Computed values

Q: What does r2SCAN give for Sc5Pt2Bi in I4/mcm, #140?
A: The bulk modulus is 78 GPa.

Q: What does r2SCAN give for K2CrH5 in P4/mmm?
A: The electron mass (in the ab plane) is 13 m_e and the electron mass (along c) is 0.33 m_e.

Q: What does r2SCAN give for BaLa9Ge2S8 in Pmma, #51?
A: The bulk modulus is 71 GPa.

Task: estimate the HSE06 + SOC result for CB electrons in BaCu2P2S6 in P-1, #2.
Answer: Seebeck coefficient at 900 K (doping 1e+18 per cm³) -706 μV/K, Seebeck coefficient at 900 K (doping 1e+19 per cm³) -508 μV/K, Seebeck coefficient at 900 K (doping 1e+20 per cm³) -311 μV/K and Seebeck coefficient at 900 K (doping 1e+21 per cm³) -124 μV/K

Task: estimate the r²SCAN+SOC result for the (10-11) facet of thorium disilicide (ThSi2) in P6/mmm, #191 (film 10.7 angstroms in thickness).
Answer: work function 3.80 eV

Q: What does r²SCAN+rVV10 give for C18H12Br2 in P2_1/c, #14?
A: The mean Bader charge (C) is -0.03 e, the mean Bader charge (H) is 0.06 e and the mean Bader charge (Br) is -0.10 e.

Q: What does HSE06 give for Vac_Ca-Na_Ca in cubic calcium fluoride (remark: Na_Ca–v_Ca(-3) may not be converged)?
A: The transition level above valence band (-2/-3) is 2.74 eV and the transition level below conduction band (-2/-3) is 6.71 eV.

Task: estimate the r2SCAN result for TiNiGe in Pnma, #62.
Answer: interband ε2 (0.5 eV) 38, interband ε2 (0.75 eV) 48, interband ε2 (1 eV) 47, interband ε2 (1.25 eV) 34, interband ε2 (1.5 eV) 27 and interband ε2 (2 eV) 24